Calculated properties

formula, symmetry, functional, remark, K/G, compressional wave velocity [km/s], sound velocity v_T (shear mode) [km/s], average acoustic velocity [km/s], T_D [K], minimum lattice contribution to the thermal conductivity [W/m-K], measured
Ca(H₂SO₄)₂(HSO₄)₂, "P-1, #2", r2SCAN+rVV10, -, 1.87, 3.78, 2.11, 2.35, 308, 0.86, -
Ba₂SrGe₁₂O₂₇, "C2, #5", r2SCAN, -, 2.11, 5.67, 3.06, 3.41, 431, 1.2, -
Mo₄Cr, "I4/m, #87", r2SCAN, "metallic, and in good metals electrons carry most of the heat", 1.89, 6.31, 3.51, 3.91, 472, 1.2, -
MnC₂O₄·2H₂O, "C2/c, #15", r2SCAN+U+rVV10, -, 2.20, 4.60, 2.44, 2.73, 386, 1.2, -
Ba₃CaNi, "Pm-3m, #221", r2SCAN, "metallic, and in good metals electrons carry most of the heat", 1.59, 2.83, 1.65, 1.83, 150, 0.26, -
Sr₅Al₂As₆, "Pbam, #55", r2SCAN+rVV10, -, 1.42, 4.66, 2.81, 3.11, 309, 0.64, -
LaZn2Al6, P4/mmm, r2SCAN, "metallic, and in good metals electrons carry most of the heat", 4.56, 4.93, 2.03, 2.30, 260, 0.72, -
La₂CoIr, "Amm2, #38", r2SCAN, "metallic, and in good metals electrons carry most of the heat", 2.65, 3.10, 1.55, 1.74, 179, 0.41, -
Y₃IrAl₃Sn₂, "P-62m, #189", r2SCAN, "metallic, and in good metals electrons carry most of the heat", 1.42, 5.10, 3.07, 3.40, 362, 0.80, -
Sc2AgIn, P4/mmm, r2SCAN, "metallic, and in good metals electrons carry most of the heat", 2.28, 4.57, 2.41, 2.69, 289, 0.68, -
Ti2FePt, P4/mmm, r2SCAN, "metallic, and in good metals electrons carry most of the heat", 2.93, 4.98, 2.41, 2.71, 330, 0.91, -
Ti₆FeS₂, "P-62m, #189", r2SCAN, "metallic, and in good metals electrons carry most of the heat", 1.74, 7.04, 4.02, 4.46, 546, 1.4, -
CaNb(BO3)2, R-3, r2SCAN, -, 2.50, 7.18, 3.66, 4.11, 548, 1.6, -
gadolinium hafnate (Gd₂Hf₂O₇), "Fd-3m, #227", r2SCAN, -, 1.80, 5.97, 3.38, 3.75, 472, 1.3, -
CaIn₂As₂, "P6₃/mmc, #194", r2SCAN+rVV10, -, 1.60, 4.39, 2.56, 2.84, 284, 0.60, -
Mg₅PtAu₄, "P4/mmm, #123", r2SCAN, "metallic, and in good metals electrons carry most of the heat", 3.50, 3.57, 1.62, 1.83, 211, 0.57, -
Cu₂InCrO₄, "P-3m1, #164", r2SCAN+U, -, 3.11, 6.06, 2.88, 3.24, 417, 1.2, -
CaCO3, P321, r2SCAN, -, 3.01, 6.66, 3.20, 3.59, 463, 1.4, "CaCO3 (calcite, R-3c): longitudinal speed of sound = 6.64 km/s (isotropic polycrystal average), transverse speed of sound = 3.44 km/s (isotropic polycrystal average), Debye temperature = 498.6 K (single crystal, 298 K, from elastic constants, Hill average from single-crystal elastic constants, ultrasonic pulse)"
Y₇In, "Fm-3m, #225", r2SCAN, "metallic, and in good metals electrons carry most of the heat", 1.70, 3.96, 2.27, 2.52, 238, 0.47, -
MnRuZn₂, "I4/mmm, #139", r2SCAN, "metallic, and in good metals electrons carry most of the heat", 2.45, 5.13, 2.64, 2.95, 368, 1.0, -
Cu₅Zn₂Al, "I4/mmm, #139", r2SCAN, "metallic, and in good metals electrons carry most of the heat", 3.16, 5.02, 2.37, 2.66, 344, 1.0, -
Ca₃Ir, "Cmcm, #63", r2SCAN+rVV10, "metallic, and in good metals electrons carry most of the heat", 1.78, 3.49, 1.98, 2.20, 214, 0.44, -
β-lithium orthovanadate, -, r2SCAN, -, 1.92, 6.62, 3.67, 4.09, 556, 1.6, -
Ba₂CoN₂, "I4/mmm, #139", r2SCAN, "metallic, and in good metals electrons carry most of the heat", 2.29, 4.26, 2.24, 2.50, 266, 0.62, -